Simulation summary

## scandium selenide (Sc2Se3) [R-3m]
r2SCAN+rVV10 results
E_above_hull: 68 meV atom⁻¹
cohesive energy (E_coh): 5.21 eV atom⁻¹
crystal density: 4.50 g cm⁻³
measured: Sc2Se3 (Fddd): cohesive energy = 4.91 eV per atom (heats of formation); Sc2Se3 (Sc2S3 type, orthorhombic, Fddd): density = 4.55 g/cm³ (298 K)